Simulation summary

According to r2SCAN+rVV10, Zn3Se2Br2 (P-4m2) has an exfoliation energy of 13.6 meV/Å².

At the r2SCAN+rVV10 level, BrOV (R$\bar{3}$m) shows an exfoliation energy of 17.9 meV/Å².

At the r2SCAN+rVV10 level, LiHSO4 (P1) shows an exfoliation energy of 23.1 meV/Å².

At the r2SCAN+rVV10 level, Cl$_2$Mn (P$\bar{3}$m1) shows an exfoliation energy of 12.5 meV/Å².

According to optB86b-vdW, BrHSi$_2$ (P3m1) has an exfoliation energy of 16.5 meV/Å².

According to r2SCAN+rVV10, Ag$_2$NaTaTe$_4$ (I$\bar{4}$2m) has an exfoliation energy of 18.3 meV/Å².

At the r2SCAN+D4 level, GeI$_2$Y$_2$ (R$\bar{3}$m) shows an exfoliation energy of 9.8 meV/Å², a depth of a free layer's highest filled level below the vacuum's of 4.73 eV, a net moment of a free layer of 0 μB per nm², a calculated excess of a free layer's least direct gap over its band gap of 0.39 eV and a calculated excess of a free layer's band gap over the crystal's of 0.04 eV.

At the r2SCAN+rVV10 level, Te$_3$Th (P2$_1$/m) shows an exfoliation energy of 18.0 meV/Å².

At the r2SCAN+rVV10 level, Ag$_2$LiTaTe$_4$ (P$\bar{4}$2m) shows an exfoliation energy of 18.7 meV/Å².